Compound & Symmetry & System & Functional & Remark & Calculated band gap [eV] \\
\hline
Zr₇Mo & P4/mmm & using the Ta₇Mo cell parameters & PBEsol+DMFT & - & 0.00 \\
NaSmRhTaO₆ & P2₁/m & - & HSE06 & 4f levels left out & 2.51 \\
VWPd2 & Cmmm & - & HSE06 & - & 0.00 \\
CsMgPS₄ & P2₁/m & - & HSE06 & - & 3.46 \\